First-principles data

trigonal potassium germanium fluoride (space group No. 164); r2SCAN; shear modulus μ 17 GPa; elastic modulus (E) 43 GPa
hexagonal Ti5In (space group No. 189); r2SCAN; shear modulus μ 49.9 GPa; elastic modulus (E) 130 GPa; Poisson's ratio ν 0.30; density 5.47 g cm⁻³; incompressibility K 110 GPa; Ranganathan–Ostoja-Starzewski anisotropy index 0.24
LuAl3C3 (space group Pbca); r2SCAN; shear modulus μ 152 GPa; elastic modulus (E) 353 GPa
rhombohedral nickel(II) stannate (space group No. 148); r²SCAN+U; shear modulus μ 83 GPa; elastic modulus (E) 216 GPa
hexagonal HfZrPd4Al2 (space group No. 187); r2SCAN; shear modulus μ 54.3 GPa; elastic modulus (E) 147 GPa; Poisson's ratio ν 0.35; density 9.18 g cm⁻³; incompressibility K 162 GPa; Ranganathan–Ostoja-Starzewski anisotropy index 0.16
hexagonal Tb2Ni12As7 (space group No. 174); r2SCAN; shear modulus μ 53.9 GPa; elastic modulus (E) 145 GPa; Poisson's ratio ν 0.35; density 9.02 g cm⁻³; incompressibility K 160 GPa; Ranganathan–Ostoja-Starzewski anisotropy index 0.06
cubic LiBa4Sb3O12 (space group No. 229); r2SCAN; shear modulus μ 79.4 GPa; elastic modulus (E) 195 GPa; Poisson's ratio ν 0.23; density 6.61 g cm⁻³; incompressibility K 119 GPa; Ranganathan–Ostoja-Starzewski anisotropy index 0.09
monoclinic zinc selenite (space group No. 14); r2SCAN; shear modulus μ 22.5 GPa; elastic modulus (E) 58.6 GPa; Poisson's ratio ν 0.30; density 4.48 g cm⁻³; incompressibility K 45.5 GPa; Ranganathan–Ostoja-Starzewski anisotropy index 1.8; vs experimental value: ZnSeO3 (orthorhombic): density 4.75 g/cm³ (calculated from X-ray cell)